Computed values

r2SCAN+U predicts that Ni(BF4)F [C2/c] has an E_above_hull of 0.0 meV/atom and a crystal density of 3.37 g/cc.

r2SCAN predicts that Au1 Pd9 Sb2 [P4/mmm, No. 123] has a product of resistivity and electron mean free path along the least favourable axis of 29.9 ×10⁻¹⁶ Ω m².

HSE06 predicts that a random alloy of SnS0.9Te0.1 [Pnma] has a calculated band gap including spin-orbit coupling of 1.13 eV and a calculated min. direct gap of 1.45 eV.

r2SCAN+rVV10 predicts that rhombohedral PdCoO2(01-12) on hexagonal NbN(10-10) has a W_sep of 2.60 J/m^2, a minimum interfacial distance of 1.98 Å and a contact potential difference Φ(PdCoO2) − Φ(NbN) of -0.476 eV.

r2SCAN gives Au1 In2 Na1 [Cmcm, No. 63] a ħω_p of 4.90 eV, a root-mean-square Fermi velocity of 8.14 ×10⁵ m/s, a ρ·λ of 18.0 ×10⁻¹⁶ Ω m², a smallest principal plasma frequency of 3.73 eV, a maximum plasma energy ħω_p of 5.42 eV and a product of bulk resistivity and mean free path (ρ_0λ) along the optimal axis of 15.2 ×10⁻¹⁶ Ω m².

r2SCAN predicts that Ga2SiO4F2 [Pnma] has a mean force-constant self-term for Ga of 328 N/m, a mean force-constant self-term for Si of 678 N/m, a mean force-constant self-term for O of 317 N/m and a mean force-constant self-term for F of 167 N/m.

r2SCAN gives PdP3 [Im-3] a first-neighbor distance r(P–P) of 2.20 Å and a distance between the nearest palladium and phosphorus atoms of 2.44 Å.

r2SCAN predicts that Mn2 Na2 Se6 Ti1 [C2/m, No. 12] has an atomic volume of 23.1 Å^3/atom.

HSE06 gives the (001) surface of MgNiO2 [P4/mmm] (ending in MgO over NiO, from the bulk band edges) a surface ionization potential (IP) of 5.44 eV.

r2SCAN predicts that Ca3(BO3)As [P63/mmc] (at 300 K) has a lattice contribution to the thermal conductivity parallel to a of 3.0 W m⁻¹ K⁻¹, a b-axis lattice thermal conductivity of 3.0 W m⁻¹ K⁻¹ and a lattice thermal conductivity along [001] of 3.4 W m⁻¹ K⁻¹.

r2SCAN predicts that amorphous Ti–Zn–N (62 at.% Ti, 12 at.% Zn and 26 at.% N) (remark: a learned potential made the glass; some cells are partly ordered) has a volumetric mass density of 5.07 g/cc.

r2SCAN predicts that Fe1 Ir5 [Cm, No. 8] has a second-order elastic constant C44 of 158 GPa, a second-order elastic constant C55 of 146 GPa, a second-order elastic constant C66 of 127 GPa, a second-order elastic constant C15 of -36.1 GPa, a second-order elastic constant C25 of -4.2 GPa and a second-order elastic constant C35 of 32.8 GPa.

r2SCAN predicts that Ti3RhIr2 [P4/mmm] has a product of resistivity and electron mean free path along the least favourable axis of 9.18 ×10⁻¹⁶ Ω m².

HSE06 gives In2W3O12 [Pbcn] (-1.5% biaxial strain in the (001) plane) a calculated electronic band gap of 6.25 eV.

r2SCAN+rVV10 gives the (102) Ba2 In5 P5 surface [Pnma, No. 62] a surface ionization potential (IP) of 3.61 eV.

PBEsol predicts that B2 In1 Lu1 O6 [R-3, No. 148] has a low-frequency dielectric constant of 11.3.

r2SCAN predicts that SrLaMg2 [P4/mmm] has a CIE L* of 80, an a* value of -2, a b* of 7 and a CIELAB chroma of 7.

PBEsol gives CsSrCO3F [P-6m2] an atomic volume of 17.2 Å^3/atom.

r2SCAN with HSE06 band edges gives Nb on Zr's site in ZrO2 [Pca21] an E_CBM - E(0/-1) of 1.25 eV.

r2SCAN gives Cu1 O1 Tl1 [P21/m, No. 11] (remark: doubtful) a lattice parameter b of 6.412 Å.

r2SCAN gives FeIn3 [P42/mnm] (remark: doubtful: a missing or small moment may come from starting with too little spin, or none) a crystal density of 7.985 g/cc, an average nearest-neighbor distance of 2.605 Å, a unit-cell parameter a of 6.820 Å, a lattice parameter c of 7.160 Å and an average of the 9 shortest interatomic distances from the Fe site of 2.693 Å.

r2SCAN+rVV10 predicts that Na1 Rb2 Te4 U1 [P2/m, No. 10] has an average Bader volume of Rb of 30.3 Å^3, an average Bader volume of Na of 10.1 Å^3, an average Bader volume of U of 22.5 Å^3 and an average Bader volume of Te of 52.1 Å^3.

linear response in r2SCAN gives As1 P5 Ru6 Ti6 [P-62m, No. 189] (spin-orbit: if heavy) an electron-phonon coupling constant λ of 2.13.

HSE06 gives the cubic GaP(100)/cubic ZnS(100) heterointerface, lattice match 2 (remark: this method missed its lab check) a ΔE_c (GaP relative to ZnS) of -0.48 eV.